Calculated properties

Calculations on Li7VSn in Cmmm with DFT (PBE) yield a total magnetic moment per formula unit of 0.00 μB. With DFT (r2SCAN), we obtain for Nb5In in Cmmm a total magnetic moment per formula unit of 0.00 μB. With DFT (LDA), we obtain for W2VSnSe8 in P3m1 (remark: another spin order may be lower) a magnetic moment of 0.83 μB/formula unit. With r2SCAN+U+rVV10, we obtain for SnV2O5 in Pmmn a total magnetic moment of 0.00 μB per formula unit. Calculations on Cu2ZnTcO6 in P-1 with DFT (r2SCAN) yield a total magnetic moment of 0.00 μB/formula unit. Calculations on KNa2Fe2F7 in I4/mmm with PBE+U yield a magnetic moment of 0.00 μB/formula unit. With DFT (r2SCAN), we obtain for HfZrMn4 in P6_3mc a magnetic moment of 0.00 μB per formula unit. Calculations on Al2GeTe in Pmc2_1 with r2SCAN+rVV10 yield a total magnetic moment of 0.00 μB per formula unit. With DFT (r2SCAN), we obtain for TiRhCuIn in F-43m a net moment of 0.00 μB/formula unit. With DFT (PBEsol), we obtain for Fe4AuGeC2 in P-6m2 (remark: another spin order may be lower) a total magnetic moment of 4.95 μB per formula unit. With DFT (r2SCAN), we obtain for bonattite (CuSO4·3H2O) (remark: the magnetic order is undecided) a net magnetic moment of 1.00 μB/formula unit. With r2SCAN+rVV10, we obtain for AcZn2GeSi in I4mm a net moment per formula unit of 0.00 μB. With DFT (r2SCAN), we obtain for CaMg2Co9 in R-3m a magnetic moment per formula unit of 14.84 μB. Calculations on SrIrAs in I4_1md with DFT (r2SCAN) yield a total magnetic moment per formula unit of 0.00 μB. With hybrid DFT (HSE06), we obtain for UCuBi2 in P4/nmm (remark: not the ground state) a total spin moment per formula unit of 2.54 μB. With DFT (LDA), we obtain for ErNi2As2 in I4/mmm (remark: 4f moments left out) a total spin moment of 0.00 μB per formula unit. Calculations on LaP3O9 in C222_1 with r2SCAN0 yield a magnetic moment of 0.00 μB/formula unit. With DFT (r2SCAN), we obtain for Zr2SiN in P6_3/mmc a magnetic moment per formula unit of 0.00 μB. Calculations on SrGe3SiO9 in P321 with hybrid DFT (HSE06) yield a total magnetic moment per formula unit of 0.00 μ_B. Calculations on Sr2Co3O5 in Immm with BEEF-vdW (remark: another spin order may be lower) yield a total spin moment per formula unit of 7.06 μB. Calculations on Hg2ZnSe2Br2 in C2 with DFT (r2SCAN) yield a total magnetic moment per formula unit of 0.00 μ_B. With r2SCAN+rVV10, we obtain for TaSbO4 in Pna21 a total magnetic moment per formula unit of 0.00 μB. Calculations on FeNi in Pnma with DFT (r2SCAN) yield a magnetic moment of 3.59 μB/formula unit. With DFT (PBEsol), we obtain for Y2MoO2 in I4/mmm (remark: another spin order may be lower) a net magnetisation of 3.78 μB per formula unit. Calculations on AlPO4 in Imm2 with DFT (PBE) yield a magnetic moment per formula unit of 0.00 μB. With r2SCAN+rVV10, we obtain for GaAlF4 in P4/mmm a total magnetic moment of 0.00 μB per formula unit. With r2SCAN0, we obtain for Ba15CrHf16O48 in I4mm (remark: the magnetic order is undecided) a total magnetic moment per formula unit of 4.0 μ_B. Calculations on Ga2GeTe4 in P1 with r2SCAN+rVV10 yield a total magnetic moment of 0.00 μB per formula unit. With r2SCAN+rVV10, we obtain for Mn5Bi2Se2 in P-3m1 (remark: the magnetic order is undecided) a net moment per formula unit of 0.00 μB. With DFT (r2SCAN), we obtain for Sr2InTiS5 in Cmc2_1 a magnetic moment of 0.00 μB/formula unit. With DFT (LDA), we obtain for Nb2VCN2 in P-3m1 a magnetic moment of 0.00 μB per formula unit. With r2SCAN+rVV10, we obtain for LaAuI in P-3m1 a magnetic moment of 0.00 μB per formula unit.